Calculated properties

CsKTeSe [P3m1]; r2SCAN; cell volume per atom: 45 Å³/atom
Ge8Se7S [P-1], (001) surface, ending in 4 Ge over Se3S; r²SCAN+rVV10; work of cleavage: 31.9 meV Å⁻²; direction-averaged surface stress (tensile positive): 0.0 N/m
Rb2BaNpS4 [P2/m, No. 10]; r²SCAN+rVV10; effective valence band density of states (300 K): 3.8e+19 cm^-3; splitting between the top valence band and the next same-spin band: 0.17 eV; splitting between the highest spin-up and highest spin-down valence states: 0.61 eV
CaCdSiO4 [Pnma, No. 62]; r2SCAN; cell volume per atom: 13 Å³/atom
EuVSi2O7 [C2, No. 5]; r²SCAN+U; Eu 5d PDOS at EF (states/eV/Eu atom): 0.012; Eu 4f PDOS at EF (states/eV/Eu atom): 1.80; V 3d PDOS at EF (states/eV/V atom): 0.64; Si 3p PDOS at EF (states/eV/Si atom): 0.006; O 2p PDOS at EF (states/eV/O atom): 0.042
YAlS3 [Ama2, No. 40]; r²SCAN+rVV10; cell volume per atom: 25 Å³/atom
glassy 74.2ZnO–25.8In2O3 (mol%); r²SCAN+rVV10 (remark: a learned potential made the glass; this method failed its lab check; its conductivities tend to be low); thermal conductivity (Allen-Feldman, 300 K): 0.770 W m-1 K-1; heat diffusivity at room temperature: 0.296 mm²/s
HfRhSi2 [Pnma, No. 62]; r2SCAN; closest Rh–Si contact distance: 2.39 angstrom; nearest-neighbour Si–Si distance: 2.43 angstrom; closest Hf–Si contact distance: 2.74 angstrom
RbInSe [Cmcm, No. 63]; HSE06; cell volume per atom: 34 Å³/atom
CsYHgSe3 [Cmcm, No. 63]; B3LYP; formation energy: -1.4 eV atom⁻¹
Ba4SnF10 [I4/m, No. 87]; HSE06; cell volume per atom: 19 Å³/atom
CdBiSb [P1]; r²SCAN+rVV10; elastic constant C26: 0.1 GPa; elastic constant C34: 1.5 GPa; elastic constant C35: 3.6 GPa; elastic constant C36: 0.1 GPa; elastic constant C45: 0.3 GPa
Zr2FeCoIr2Al2 [P-4m2, No. 115]; r²SCAN + spin-orbit coupling; MCA constant: 0.45 MJ/m³; magnetic anisotropy energy (MAE): 0.34 meV per magnetic atom
MgHfPdCu [F-43m, No. 216]; r2SCAN; lightness in the CIE L*a*b* color space: 69; redness (a*): 8; b* coordinate in CIELAB colour space: 2; chroma C*: 9
Cs4As2O5 [Cm, No. 8]; HSE06; calculated bandgap: 3.9 eV
Ca4Cu2S5O [C2/m]; PBEsol+DMFT; calculated bandgap: 0.3 eV
alpha-aluminium oxide, rhodium atom occupying an aluminum lattice site (Rh_Al); HSE06; ε(−/2−) − Ev: 6.22 eV; Ec − ε(−/2−): 1.87 eV; ε(2−/4−) − Ev: 7.76 eV; Ec − ε(2−/4−): 0.34 eV
ZnHgSi2P4 [I-4]; r2SCAN; hole conductivity effective mass (directional harmonic mean): 0.291 mₑ
Hf4Ir3RhPt4Zn4 [P-43m, No. 215]; PBEsol; calculated bandgap: 0.0 eV
Y3Ag4MnS8 [C2/m]; r2SCAN; effective valence band density of states (300 K): 1.5e+19 cm^-3; splitting between the top valence band and the next same-spin band: 0.01 eV; splitting between the highest spin-up and highest spin-down valence states: 0.07 eV
Sr2ScAlS5 [Cmc2_1, No. 36], absolute temperature 300 K; r2SCAN; phonon thermal conductivity: 2.5 W m-1 K-1; isotopically pure lattice thermal conductivity: 2.5 W m-1 K-1; lattice thermal conductivity at a grain size of 100 nm: 1.9 W m-1 K-1; lattice contribution to the thermal diffusivity: 1.5 mm²/s; heat capacity at constant volume (Cv): 1.63 MJ/(m³ K); heat-capacity-weighted anharmonic linewidth (% of frequency): 1.7
aluminium, vacancy-mediated zirconium diffusion on the aluminum sublattice; r2SCAN; 3D migration barrier: 1.33 eV; maximum E_saddle among steps that move the dopant: 1.33 eV; Ea for diffusion: 1.95 eV; vacancy formation energy (Evf): 0.79 eV; solute–vacancy pair binding energy (negative = repulsive): 0.16 eV [observed: Al (Fm-3m): activation energy of diffusion 242 kJ/mol, or 2.51 eV (for Zr)]
WAlO4 [Cmmm, No. 65], under uniaxial strain of -3% in the [001] direction; PBEsol; D(E) averaged from about 0.2 eV below to about 0.2 eV above EF: 0.203 states/eV per atom; energy difference ΔE with respect to the unstrained lattice: 11.49 meV per atom; uniaxial stress σ (positive in tension): -12.81 GPa
HgV2(P2O7)2 [P-1]; r²SCAN+U; V-site μ_spin magnitude (incl. SOC): 1.53 μB; total spin magnetization with SOC: 4.00 μB per formula unit